Computed values

Y2MgTe3 (No. 167) by r2SCAN+rVV10 → density of states at the Fermi energy including spin-orbit interaction 0.38 per eV per atom
CoRu (No. 51) by DFT (r2SCAN) → modulus of the ruthenium nuclear quadrupole coupling e²Qq/h 17.4 MHz, highest Ru NQR frequency 5.06 MHz
3C-SiC(001)/NbPd3 interface by r2SCAN with HSE06 band edges (remark: this method failed its lab check) → n-type SBH 0.73 eV, p-type SBH 1.49 eV
Mg5O4Te (No. 5) by HSEsol → formation energy from the elements -2.04 eV/atom
Sc2Mo (No. 63) by DFT (r2SCAN) → current spin polarization P (majority minus minority) 0.00 %, smallest unscreened plasma frequency for any polarisation direction 1.72 eV, largest plasma energy ħω_p along any direction 2.61 eV, ρλ product 21.1 10⁻¹⁶ Ω m², resistivity × electron MFP, best axis 16.5 10⁻¹⁶ Ω m², highest ρλ among the transport axes 31.6 10⁻¹⁶ Ω m²
K3Tl3CrBr8 (No. 12) by hybrid DFT (HSE06) → calculated energy band gap 2.87 eV
RuGa (P4/mmm), neutral Ru vacancy, under -1.5% of biaxial strain in the (001) plane, 32-atom cell by DFT (PBEsol) → average outward relaxation of the first-neighbor shell around the defect -0.030 Å, largest host-atom relaxation distance 0.031 Å
Ca2Pt4CuGa3 (No. 115) by DFT (r2SCAN) → DOS(EF) 0.35 per eV per atom
Co2Si(001) deposited on MoO3(100) by r2SCAN+rVV10 (remark: this method failed a lab check: work of separation) → work of separation per unit area 1.31 J/m2
Sr2CaIn2Bi4 (No. 12) by r2SCAN+rVV10 → absorption cross section per unit volume of a small sphere in water from 400 to 700 nm 10 μm²/μm³, absorption cross section per unit volume of a small sphere in water from 700 to 1350 nm 6.1 μm²/μm³
La3AtO7 (No. 63) by hybrid DFT (HSE06) → calculated energy band gap 2.90 eV
CaAu4Zn2 (No. 139) by DFT (r2SCAN) → density of states at the Fermi energy including spin-orbit interaction 0.30 per eV per atom
La8CoRuIr2 (P2/m) by DFT (r2SCAN) → La 5d orbital occupancy per atom 2.1, centroid of the occupied La 5d PDOS (EF = 0) -1.90 eV, La 4f orbital occupancy per atom 0.2, centroid of the occupied La 4f PDOS (EF = 0) -1.94 eV, Co 3d orbital occupancy per atom 8.0, centroid of the occupied Co 3d PDOS (EF = 0) -1.58 eV
Al2O3 (C2/m), He migration by the interstitial mechanism, θ-phase, charge 0 by hybrid DFT (HSE06) → migration energy barrier along the [0 1 0] direction 0.81 eV
SrTiF5 (P21/c) by r2SCAN+U → ΔE_hull 6 meV atom⁻¹, crystallographic density Dx 3.99 g/cm³
BiSbTe3 (Pmn21) by DFT-LDA (remark: doubtful) → conduction-band effective mass 0.21 m0
epsilon-bismuth trioxide (No. 56), oxygen vacancy, on the 4c site with fractional coordinates (0.25, 0.25, 0.49) by r2SCAN with HSE06 band edges (remark: further charges may be stable) → (+2/0) CTL above the VBM 2.49 eV, (+2/0) CTL below the CBM 0.78 eV, (0/-2) CTL above the VBM 3.15 eV, (0/-2) CTL below the CBM 0.12 eV
galena (lead sulphide), nickel-on-lead substitution, substituted fraction x = 1/16 by BLYP → total spin moment ms of the cell 2 μ_B, maximum local spin moment 1.228 μ_B
Y2MgZrO6 (No. 14), for T = 600 K by DFT (r2SCAN) → ω at 50% κph accumulation 64 cm^-1, ω at 90% κph accumulation 302 cm^-1
FrCuS (No. 63) by r2SCAN+rVV10 → ΔE_hull 0.0 meV atom⁻¹, crystallographic density Dx 5.19 g/cm³, E_form (SOC) -0.851 eV/atom
La2Pt3Zn (No. 69) by DFT (r2SCAN) → interband part of Im ε(ω) at a photon energy of 0.5 eV 60, interband part of Im ε(ω) at a photon energy of 0.75 eV 32, interband part of Im ε(ω) at a photon energy of 1 eV 23, interband part of Im ε(ω) at a photon energy of 1.25 eV 18, interband part of Im ε(ω) at a photon energy of 1.5 eV 16, interband part of Im ε(ω) at a photon energy of 2 eV 14
MgAgAu2Al2 (No. 164) by DFT (r2SCAN) → elastic stiffness constant C11 198 GPa, elastic stiffness constant C12 95.0 GPa, elastic stiffness constant C13 68.5 GPa, elastic stiffness constant C33 123 GPa, elastic stiffness constant C44 25.3 GPa, elastic stiffness constant C14 -0.9 GPa
MnFeCoGe (No. 216) by DFT (r2SCAN) → Mn 3d orbital occupancy per atom 5.8, centroid of the occupied Mn 3d PDOS (EF = 0) -2.43 eV, Fe 3d orbital occupancy per atom 7.1, centroid of the occupied Fe 3d PDOS (EF = 0) -1.63 eV, Co 3d orbital occupancy per atom 8.0, centroid of the occupied Co 3d PDOS (EF = 0) -1.94 eV
Pb2ZnSn2S5 (No. 166), at the lattice parameters of Pb2CdSn2S5 by DFT-LDA → density of states N(E) averaged over approximately EF ± 0.2 eV 0.027 states/eV per atom
Y8As3PTe4 (R-3m) by r2SCAN+rVV10 → bare conduction-electron plasma energy Ep 3.88 eV, minimum Drude plasma frequency over polarization directions 2.93 eV, lowest volume plasmon energy Ep 16.23 eV, solar-weighted absorptance of an optically thick sample 61 %, T_lum (film thickness 10 nm) 58 %, width of the photon-energy range with hyperbolic dispersion 0.42 eV
Nb2NiB2 (Cmmm) by DFT (r2SCAN) → optical dielectric constant (real part, 633 nm) 7.4, ε″(633 nm) 23
Ta5Ge3 (No. 140) by DFT (r2SCAN) → rigidity modulus 119 GPa, elastic modulus (E) 301 GPa
Cmcm TiSi2(010) on P213 RuGe(100) by r2SCAN+rVV10 (remark: this method failed a lab check: work of separation) → work of separation per unit area 3.60 J/m2
GdCuO2 (No. 194), under 1.5 GPa by DFT (PBEsol) → lowest zone-center optical phonon frequency (negative if imaginary) 26.23 cm^-1
Ba3(BO3)As (No. 194), silicon-on-boron substitution, growth conditions giving the lowest defect formation energy by r2SCAN with HSE06 band edges → E_form at the VBM (q = +1) 1.09 eV, E_form at the VBM (q = 0) 1.60 eV, E_form at the VBM (q = -1) 2.77 eV
Y4GeP3 (No. 221) by DFT (r2SCAN) → bare conduction-electron plasma energy Ep 3.34 eV, lowest volume plasmon energy Ep 16.09 eV, solar-weighted absorptance of an optically thick sample 61 %, T_lum (film thickness 10 nm) 49 %, average imaginary part of the interband relative permittivity (800–2500 nm) 14
PdAu2In2 (No. 166) by DFT (r2SCAN) (remark: elastically unstable) → elastic stiffness constant C11 170 GPa, elastic stiffness constant C12 118 GPa, elastic stiffness constant C13 84.1 GPa, elastic stiffness constant C33 167 GPa, elastic stiffness constant C44 13.6 GPa, elastic stiffness constant C14 -21.8 GPa